Simulation summary

formula, space group, case, theory, work function φ [eV], observed
SmPdSn, Pnma, (101) surface, r2SCAN, 3.2, -
Ca2Pr4Zn3(001) surface, "I4/mmm, tetragonal", -, r2SCAN, 2.5, -
SrPdCuGe2(100) surface, "I-4m2, tetragonal", 6.5 Å film, r2SCAN, 3.7, -
Mn3Co4Ga, I4/mmm, "(101) surface, ending in Ga over Co", r2SCAN, 4.7, -
kagome CoSn(10-11) surface, -, "terminated by half a layer of Co, with Sn beneath", r2SCAN, 4.3, -
NaAu2, Fd-3m, "(110) surface, ending in half a plane of Au over NaAu", r2SCAN, 4.0, -
GdIn3(100) surface, "Pm-3m, cubic", "GdIn-terminated, with 2 In beneath", r2SCAN, 3.3, -
Bi2InS4, Pbam, "(110) surface, ending in Bi over S", r2SCAN, 3.6, -
Ru3Ir, P63/mmc, (10-10) surface, r2SCAN, 4.9, -
IrNi5(010) surface, "Amm2, orthorhombic", 5.1 Å film, PBEsol, 4.8, -
Ti3SiN4(111) surface, "Pm-3m, cubic", "terminated by N (out of 4 N), with Ti3Si beneath", r2SCAN, 4.6, -
A15 Mo(001) surface, -, 5.6 Å film, LDA, 4.4, "Mo (bcc, Im-3m): work function = 4.53 eV (single crystal, (001) face)"
Ru3CuAl8(010) surface, "Immm, orthorhombic", 4.2 Å film, PBEsol, 3.8, -
Ta2NbPd3(001) surface, "Pmma, orthorhombic", -, r2SCAN, 4.6, -
RhZn2Al6, P-62m, "(10-10) surface, 12.3 Å film", r2SCAN, 4.5, -
rock-salt YAs, Fm-3m, (100) surface, r2SCAN, 3.9, -